Computed values

According to r2SCAN+rVV10, Te6TiZr2 (space group C2/m, #12) has a Bader volume averaged over Zr sites of 14.9 Å³, a Bader volume averaged over Ti sites of 11.2 Å³ and a Bader volume averaged over Te sites of 37.8 Å³.

According to r2SCAN+rVV10, LiRbTe2Zn (space group I-4m2, #119) has an energy spacing of the two uppermost valence bands of 0.00 eV.

At the GGA-PBEsol level, GaSiSrZn2 (space group I4mm, #107) (remark: without LO-TO splitting) shows an ω_max(Γ) of 320 cm-1.

At the the study of a defect (r2SCAN, against HSE06's band edges, with one trapped carrier's self-interaction removed) level, P substituting for S in Ag4As3BCa4S12 (space group R3, #146) shows a ΔHf of the defect at EF = E_VBM + Eg/2 in its most favorable growth limit of 2.54 eV.

According to r2SCAN+rVV10, La5Sb6Sr (space group C2/m, #12) has a plasma energy of 2.33 eV, a square root of the mean-square Fermi velocity of 4.15 ×10⁵ m/s, a resistivity–mean free path product (ρλ) of 41.4 ×10⁻¹⁶ Ω m², a smallest intraband plasma frequency of 2.29 eV, a maximum Drude plasma frequency of 2.37 eV and an electrical resistivity times electron mean free path (ρ·λ) for transport along the best axis of 39.7 ×10⁻¹⁶ Ω m².

At the r²SCAN level, CoNi2Ti3 (space group P4/mmm, #123) shows a (ρλ)_max (worst transport axis) of 14.6 ×10⁻¹⁶ Ω m² and a degree of spin polarization of the current of -30 %.

According to r²SCAN, FeLa4OS6 (space group Cm, #8) has a Bader volume averaged over La sites of 20.3 Å³, a Bader volume averaged over Fe sites of 13.1 Å³, a Bader volume averaged over O sites of 13.5 Å³ and a Bader volume averaged over S sites of 27.6 Å³.

At the r²SCAN level, LiMoNaO4 (space group Cmcm, #63) shows an electron effective mass along a of 6.4 mₑ, a me*[001] of 8.3 mₑ and a conduction-band effective mass along b of 10 mₑ.